- orthorhombic C8H8Cl4N4Zn (#63): r²SCAN+rVV10 average partial charge on zinc by Bader partitioning 1.16 e, average partial charge on carbon by Bader partitioning 0.53 e, average partial charge on nitrogen by Bader partitioning -1.35 e, average partial charge on hydrogen by Bader partitioning 0.35 e, average partial charge on chlorine by Bader partitioning -0.70 e
- triclinic C12H10Br2N2Zn (#2): r²SCAN+rVV10 average partial charge on nitrogen by Bader partitioning -1.35 e, average partial charge on hydrogen by Bader partitioning 0.09 e, average partial charge on zinc by Bader partitioning 1.10 e, average partial charge on carbon by Bader partitioning 0.16 e, average partial charge on bromine by Bader partitioning -0.62 e
- orthorhombic LaAu4Al (#65): r²SCAN average partial charge on lanthanum by Bader partitioning 1.72 e, average partial charge on gold by Bader partitioning -0.87 e, average partial charge on aluminum by Bader partitioning 1.75 e
- orthorhombic HfAuZn2 (#63): r²SCAN average partial charge on hafnium by Bader partitioning 1.51 e, average partial charge on gold by Bader partitioning -1.29 e, average partial charge on zinc by Bader partitioning -0.11 e
- NbAg4Zn5 (P4/mmm): r²SCAN average partial charge on niobium by Bader partitioning 0.58 e, average partial charge on silver by Bader partitioning -0.27 e, average partial charge on zinc by Bader partitioning 0.10 e
- Cs2SnSe2S (C2/m): r²SCAN+rVV10 average partial charge on cesium by Bader partitioning 0.81 e, average partial charge on tin by Bader partitioning 1.38 e, average partial charge on selenium by Bader partitioning -0.99 e, average partial charge on sulfur by Bader partitioning -1.01 e
- Na6ZrO5 (I4mm): r²SCAN average partial charge on sodium by Bader partitioning 0.84 e, average partial charge on zirconium by Bader partitioning 2.52 e, average partial charge on oxygen by Bader partitioning -1.51 e
- cubic Ti2Rh6B (#225): r²SCAN average partial charge on titanium by Bader partitioning 1.59 e, average partial charge on rhodium by Bader partitioning -0.57 e, average partial charge on boron by Bader partitioning 0.23 e
- triclinic HI8 (#2): r²SCAN+rVV10 average partial charge on hydrogen by Bader partitioning 0.11 e, average partial charge on iodine by Bader partitioning -0.01 e
- monoclinic SrGa4O7 (#15): r²SCAN average partial charge on strontium by Bader partitioning 1.67 e, average partial charge on gallium by Bader partitioning 1.94 e, average partial charge on oxygen by Bader partitioning -1.35 e
- monoclinic K2TlMoF6 (#14): r²SCAN+U average partial charge on potassium by Bader partitioning 0.90 e, average partial charge on thallium by Bader partitioning 0.88 e, average partial charge on molybdenum by Bader partitioning 2.14 e, average partial charge on fluorine by Bader partitioning -0.80 e
- hexagonal Sr6FeN5 (#193): r²SCAN average partial charge on strontium by Bader partitioning 1.40 e, average partial charge on iron by Bader partitioning 0.79 e, average partial charge on nitrogen by Bader partitioning -1.84 e
- monoclinic Na2FeSn(PO4)3 (#5): r²SCAN+U average partial charge on sodium by Bader partitioning 0.90 e, average partial charge on iron by Bader partitioning 2.08 e, average partial charge on tin by Bader partitioning 2.77 e, average partial charge on phosphorus by Bader partitioning 3.90 e, average partial charge on oxygen by Bader partitioning -1.53 e
- tetragonal LaIr3P (#107): r²SCAN average partial charge on lanthanum by Bader partitioning 1.62 e, average partial charge on iridium by Bader partitioning -0.55 e, average partial charge on phosphorus by Bader partitioning 0.02 e
- orthorhombic Y2Pt2Sn (#65): r²SCAN average partial charge on yttrium by Bader partitioning 1.75 e, average partial charge on platinum by Bader partitioning -1.41 e, average partial charge on tin by Bader partitioning -0.68 e
- Cs2Hg2NpSe5 (P2/c): r²SCAN+rVV10 average partial charge on cesium by Bader partitioning 0.80 e, average partial charge on mercury by Bader partitioning 0.33 e, average partial charge on neptunium by Bader partitioning 1.92 e, average partial charge on selenium by Bader partitioning -0.84 e